Crystal  Symmetry  Method  Result
trigonal Mn7Cl12  P-3m1, trigonal  r2SCAN+U+rVV10  volume of the unit cell (19 atoms) 430.3 Å³; volume per atom 22.65 Å³
tetragonal La4Fe3IrSi4  P-4m2, tetragonal  r2SCAN meta-GGA  unit-cell volume (12 atoms) 248.6 Å³
Pd2Te2SeS  Pm  DFT-LDA  unit cell volume (6 atoms) 122.2 Å³
cubic Sr2Ca6Ir  Fm-3m, cubic  DFT (PBEsol)  unit cell volume 1418 Å³; number of formula units Z 4
ZnBe2O3  Imm2  r2SCAN meta-GGA  conventional cell volume 98.52 Å³; number of atoms in the cell 12
Nb4TaCN4  P-6m2  rSCAN  unit cell volume (Z = 1) 111.0 Å³; volume per atom 11.10 Å³
tetragonal MgAu5Al  P4/mmm, tetragonal  r2SCAN+SOC  volume of the unit cell 123.3 Å³; number of atoms in the cell 7; volume per atom 17.61 Å³
BiGaO2(CO3)  P21/c  r2SCAN+rVV10  conventional cell volume 359.0 Å³; number of atoms in the cell 32
D0a TaNi3  -  EAM (force field)  conventional cell volume (8 atoms) 95.46 Å³
monoclinic InAg7O4  C2/m, monoclinic  DFT (PBEsol)  volume of the conventional unit cell (24 atoms) 424.0 Å³
Ag2AlBO4  P21/c  r2SCAN meta-GGA  unit cell volume (Z = 8) 730.9 Å³; volume per atom 11.42 Å³
trigonal Nb3W2Mo4  P-3m1, trigonal  r2SCAN meta-GGA  unit cell volume 147.2 Å³; number of atoms in the cell 9